First-principles data

hexagonal K₃TaF₈ (potassium tantalum fluoride) (P6₃mc), F 1s core level, reference: LiF, in space group 225 by r²SCAN → chemical shift of the core level 1.61 eV, initial-state term of the binding energy shift ΔEB 2.35 eV, final-state contribution to the CLS -0.74 eV
BaAgTeF (P4/nmm), F 1s core level, reference: LiF, in space group 225 by r²SCAN → chemical shift of the core level 2.83 eV, initial-state term of the binding energy shift ΔEB 4.57 eV, final-state contribution to the CLS -1.74 eV